* β-Sn (space group I41/amd): r²SCAN nearest-neighbour spacing d(Sn–Sn) 3.05 Å
* Ra2GeF8 (space group C2/m): r²SCAN nearest-neighbour Ge–F distance 1.80 Å, nearest-neighbour Ra–F distance 2.74 Å
* tetragonal GeIr2Y5 (space group I4/mcm, No. 140): r²SCAN nearest-neighbour Y–Ir distance 2.86 Å, nearest-neighbour Y–Ge distance 3.22 Å
* monoclinic F6SnTi (space group C2/c, No. 15): r²SCAN nearest-neighbour Ti–F distance 1.83 Å, nearest-neighbour Sn–F distance 2.19 Å
* trigonal FeO6PbPu (space group P-31c, No. 163): r²SCAN+U nearest-neighbour Pu–O distance 2.01 Å, nearest-neighbour Fe–O distance 2.03 Å, nearest-neighbour Pb–O distance 2.53 Å
* monoclinic F6FeInV (space group C2, No. 5): r²SCAN+U nearest-neighbour V–F distance 1.92 Å, nearest-neighbour Fe–F distance 2.02 Å, nearest-neighbour In–F distance 2.73 Å
* CsPd2F6 (space group Fd-3m): r²SCAN nearest-neighbour Pd–F distance 2.08 Å, nearest-neighbour Cs–F distance 3.22 Å
* K2Co(CO3)2·4H2O (space group P21/c): r²SCAN+U+rVV10 nearest-neighbour H–O distance 0.98 Å, nearest-neighbour C–O distance 1.28 Å, nearest-neighbour Co–O distance 2.08 Å, nearest-neighbour K–O distance 2.67 Å